{"formula": "Na8Ga2O7", "sg": "No. 14", "case": "Na_i defect, at the allowed chemical potentials that minimize its formation energy", "xc": "r²SCAN with HSE06 band edges", "defect formation energy of the +1 charge state for E_F at the valence band edge [eV]": -2.27, "defect formation energy of the 0 charge state for E_F at the valence band edge [eV]": 1.63}
{"formula": "ScSe2", "sg": "No. 12", "case": "F_Se defect, 4i, frac. coords. 0.46 0 0.79, growth conditions minimizing the defect's E_form", "xc": "r²SCAN with HSE06 band edges", "defect formation energy of the -1 charge state for E_F at the valence band edge [eV]": 0.84}
{"formula": "Mg6SnO8", "sg": "No. 225", "case": "Mg_i defect, at the allowed chemical potentials that minimize its formation energy", "xc": "r²SCAN with HSE06 band edges", "remark": "further charges may be stable; The perfect crystal gains by a distortion that a defect or a carrier set off in another calculation, so it is probably unstable at 0 K, and these numbers are for the undistorted form", "defect formation energy of the +2 charge state for E_F at the valence band edge [eV]": -6.55, "defect formation energy of the +1 charge state for E_F at the valence band edge [eV]": -1.10}
{"formula": "AgSnO(AsO4)", "sg": "No. 15", "case": "As_Sn defect, in equilibrium with the competing phases the host would decompose into", "xc": "r²SCAN with HSE06 band edges", "remark": "further charges may be stable", "defect formation energy of the +1 charge state for E_F at the valence band edge [eV]": -0.40, "defect formation energy of the -1 charge state for E_F at the valence band edge [eV]": 3.42}
{"formula": "c-zirconium(IV) nitride", "sg": "No. 220", "case": "Al_Zr defect, in equilibrium with the competing phases the host would decompose into", "xc": "r²SCAN with HSE06 band edges", "defect formation energy of the +1 charge state for E_F at the valence band edge [eV]": 2.81, "defect formation energy of the -1 charge state for E_F at the valence band edge [eV]": 3.19}
{"formula": "TiGeO4", "sg": "No. 65", "case": "Nd_Ti defect, at the allowed chemical potentials that minimize its formation energy", "xc": "r²SCAN with HSE06 band edges", "defect formation energy of the +1 charge state for E_F at the valence band edge [eV]": 4.41, "defect formation energy of the -1 charge state for E_F at the valence band edge [eV]": 5.48}
{"formula": "CuZn2AlS4", "sg": "I-42m", "case": "Al vacancy, in the growth that favours it most", "xc": "r²SCAN with HSE06 band edges", "defect formation energy of the +2 charge state for E_F at the valence band edge [eV]": 2.16, "defect formation energy of the 0 charge state for E_F at the valence band edge [eV]": 2.42, "defect formation energy of the -2 charge state for E_F at the valence band edge [eV]": 4.62, "defect formation energy of the -3 charge state for E_F at the valence band edge [eV]": 6.69}
{"formula": "wurtzstannite CZTS", "case": "Sb_Sn defect, at the allowed chemical potentials that minimize its formation energy", "xc": "r²SCAN with HSE06 band edges", "defect formation energy of the +1 charge state for E_F at the valence band edge [eV]": 0.41, "defect formation energy of the 0 charge state for E_F at the valence band edge [eV]": 0.94, "defect formation energy of the -1 charge state for E_F at the valence band edge [eV]": 1.62}
{"formula": "BaLa2ZnS5", "sg": "No. 140", "case": "H_i defect, at the allowed chemical potentials that minimize its formation energy", "xc": "r²SCAN with HSE06 band edges", "defect formation energy of the +1 charge state for E_F at the valence band edge [eV]": -0.06, "defect formation energy of the -1 charge state for E_F at the valence band edge [eV]": 3.79}
{"formula": "Bi4Se3S3", "sg": "No. 26", "case": "Sn_Bi defect, Wyckoff 2a (0, 0.09, 0), at the chemical potential limit that most favors the defect", "xc": "r²SCAN+rVV10 with HSE06 band edges", "remark": "further charges may be stable", "defect formation energy of the +1 charge state for E_F at the valence band edge [eV]": 0.01, "defect formation energy of the 0 charge state for E_F at the valence band edge [eV]": 0.71, "defect formation energy of the -1 charge state for E_F at the valence band edge [eV]": 1.38}
{"formula": "BeSiP2", "sg": "I-42d", "case": "interstitial Be, in the growth that favours it most", "xc": "r²SCAN with HSE06 band edges", "defect formation energy of the +2 charge state for E_F at the valence band edge [eV]": 0.37, "defect formation energy of the +1 charge state for E_F at the valence band edge [eV]": 1.56, "defect formation energy of the 0 charge state for E_F at the valence band edge [eV]": 3.12, "defect formation energy of the -1 charge state for E_F at the valence band edge [eV]": 5.49}
{"formula": "In6WO12", "sg": "No. 148", "case": "Cr_In defect, at the allowed chemical potentials that minimize its formation energy", "xc": "r²SCAN with HSE06 band edges", "defect formation energy of the +3 charge state for E_F at the valence band edge [eV]": -4.73, "defect formation energy of the +2 charge state for E_F at the valence band edge [eV]": -3.24, "defect formation energy of the +1 charge state for E_F at the valence band edge [eV]": -1.41}
{"formula": "RhSbAs", "sg": "No. 14", "case": "S_As defect, at the allowed chemical potentials that minimize its formation energy", "xc": "r²SCAN with HSE06 band edges", "remark": "further charges may be stable", "defect formation energy of the +1 charge state for E_F at the valence band edge [eV]": 0.03, "defect formation energy of the 0 charge state for E_F at the valence band edge [eV]": 0.61}
{"formula": "wurtzite-stannite copper cadmium tin sulfide", "case": "H_i defect, at the allowed chemical potentials that minimize its formation energy", "xc": "r²SCAN with HSE06 band edges", "remark": "further charges may be stable", "defect formation energy of the +1 charge state for E_F at the valence band edge [eV]": 0.81, "defect formation energy of the -1 charge state for E_F at the valence band edge [eV]": 2.86}
{"formula": "Ag2InGaO4", "sg": "No. 164", "case": "Ga_In defect, in equilibrium with the competing phases the host would decompose into", "xc": "r²SCAN with HSE06 band edges", "remark": "Its formation energy is below zero at every Fermi level, so either the crystal takes up this defect in bulk, or a competing phase that would limit it isn't listed", "defect formation energy of the 0 charge state for E_F at the valence band edge [eV]": -0.41}
{"formula": "Cu2GaAlSe2S2", "sg": "No. 5", "case": "Mg_Cu defect, Wyckoff 2a (0, 0, 0), at the chemical potential limit that most favors the defect", "xc": "r²SCAN with HSE06 band edges", "remark": "further charges may be stable", "defect formation energy of the +1 charge state for E_F at the valence band edge [eV]": -0.56, "defect formation energy of the -1 charge state for E_F at the valence band edge [eV]": 3.64}